First-principles data

## orthorhombic HfO$_8$Ti$_2$W (Imm2)
DFT (r2SCAN) results
volume of the unit cell: 269.3 Å³
number of atoms in the cell: 24

## rhombohedral MoNi (R$\bar{3}$m)
DFT (PBEsol) results
volume of the conventional unit cell (hexagonal axes, 6 atoms): 78.31 Å³
volume per atom: 13.05 Å³

## rhombohedral Cd$_3$Cu$_6$S$_{12}$Sb$_4$ (R3)
hybrid DFT (HSE06) results
cell volume (hexagonal axes, 75 atoms): 1656 Å³

## orthorhombic BaCuScTe$_3$ (Cmcm)
DFT (r2SCAN) results
volume of the conventional unit cell: 710.6 Å³
number of formula units Z: 4

## TlFeO(CO3) (Pnma)
hybrid DFT (HSE06) results
unit-cell volume: 373.8 Å³
number of atoms in the cell: 28

## tetragonal Ag$_4$In$_2$Mg$_{13}$PbTe$_{20}$ (I$\bar{4}$)
r²SCANh results
cell volume (Z = 2): 2705 Å³

## Ba8Hf3Sb4O24 (Cmmm)
DFT (r2SCAN) results
unit cell volume (Z = 2): 1136 Å³

## orthorhombic HfN$_4$TiZr$_2$ (Pmmm)
DFT (r2SCAN) results
unit cell volume (8 atoms): 91.16 Å³

## Cs2ZrSe3 (Cmcm)
HSEsol results
unit cell volume: 875.0 Å³
number of formula units Z: 4

## tetragonal Mg$_4$Pd$_3$Pt$_3$Ta$_2$ (P4/mmm)
vdW-DF-C09 results
unit cell volume (12 atoms): 187.7 Å³

## rhombohedral Gd$_2$Zn$_{17}$ (R$\bar{3}$m)
DFT (r2SCAN) results
unit cell volume (hexagonal axes, Z = 3): 886.9 Å³

## Pb5C2Ge3 (Cm)
SOGGA results
volume of the unit cell (Z = 2): 505.6 Å³

## rhombohedral Cd$_6$SSe$_6$Sn (R3m)
DFT (PBEsol) results
conventional cell volume (hexagonal axes, Z = 3): 940.5 Å³

## rock-salt ClTl (Fm$\bar{3}$m)
DFT (r2SCAN) results
unit-cell volume (8 atoms): 265.9 Å³

## monoclinic AsClSe (P2$_1$/m)
HSE06+D3 results
volume of the unit cell: 152.0 Å³
number of atoms in the cell: 6

## tetragonal AuCa$_2$NZn (P4/mmm)
r²SCAN+rVV10 results
unit cell volume: 93.06 Å³
number of atoms in the cell: 5
volume per atom: 18.61 Å³